RbCsGeOSe2 (space group P-1, #2)
functional: r2SCAN+rVV10 shifted to the HSE06 gap
index of refraction at 33° to the a-axis for a wavelength of 589 nm: 1.84
RI at 589 nm (42° from the c axis): 1.93
real part of the refractive index at 589 nm with the electric field 36° off the b axis: 2.17

β-sodium thiophosphate
functional: DFT-r2SCAN
formation energy relative to the convex hull: 6 meV per atom
E_coh per atom: 3.35 eV/atom
mass density: 2.23 g/cm^3
expt.: density 2.2 g/cm³ (cubic, approximate value)